Simulation summary

## potassium tetrafluoroferrate(III) (KFeF4) (Cmc21)
r2SCAN results
E_f: -2.82 eV atom⁻¹